With PBE, we obtain for VO2 [Pnma] a conventional cell volume (Z = 4) of 192.7 Å³.
With r2SCAN, we obtain for tetragonal InLiO [P4/mmm] a conventional cell volume (Z = 1) of 39.84 Å³ and a volume per atom of 13.28 Å³.